First-principles data

Within r2SCAN+rVV10, a body-centered cubic Ta(110)/face-centered cubic Rh(111) junction, coincidence cell 3 is found to have a work of separation per unit area of 6.08 J m⁻², a shortest nearest-neighbour distance across the interface of 2.44 Å and a contact potential difference V_CPD of -0.245 eV.
Within r2SCAN+rVV10, a cubic Ir(100)/tetragonal PrOCl(001) junction (remark: this method failed a lab check: work of separation) is found to have a work of separation per unit area of 0.78 J m⁻².
a wolframite-type InNbO4(110)/cubic MgS(100) junction was studied in r2SCAN+rVV10, where its work of separation per unit area equals 0.920 J m⁻², its shortest nearest-neighbour distance across the interface equals 1.91 Å and its interface dipole equals 1.44 eV.
Within r2SCAN+rVV10, a B1 TbTe(100)/D0a Cu3Al(001) junction is found to have a work of separation per unit area of 1.47 J m⁻², a shortest nearest-neighbour distance across the interface of 2.58 Å and a contact potential difference V_CPD of -1.41 eV.